First-principles data

Task: estimate the r2SCAN+rVV10 result for Tl2CdTiO4 (Pmn21).
Answer: nearest-neighbour Ti–O distance 1.81 angstrom, nearest-neighbour Cd–O distance 2.16 angstrom and nearest-neighbour Tl–O distance 2.45 angstrom

Q: What does PBEsol give for 2H-ScCuO2 (P63/mmc) (at 2.5 GPa)?
A: The lowest q = 0 optical phonon frequency ν$_{opt}$ (minus sign if imaginary) is 48.19 1/cm, the lattice thermal conductivity (κ$_{xx}$ + κ$_{yy}$ + κ$_{zz}$)/3 at 300 K is 15.28 W/(m K), the lattice thermal conductivity κ$_⊥$ (normal to c) at 300 K is 14.01 W/(m K), the lattice contribution to the c-axis thermal conductivity at 300 K is 17.82 W/(m K) and the isotopically pure lattice thermal conductivity κ$_{pure}$ at 300 K, averaged over x, y and z is 15.47 W/(m K).

Q: What does r2SCAN give for Zn3TeO6 (C2/c)?
A: The stiffness matrix element C$_{46}$ is 8.7 GPa.

Task: estimate the r2SCAN result for rhombohedral SrPtCu$_2$ (#160).
Answer: principal EFG component V$_{zz}$ at the Sr site -8.91 ×10²¹ V/m², (V$_{xx}$ − V$_{yy}$)/V$_{zz}$ at the Sr site 0.00, magnitude of the Sr quadrupole coupling constant 65.7 MHz and Sr NQR frequency ν$_{NQR}$ (highest line) 11.0 MHz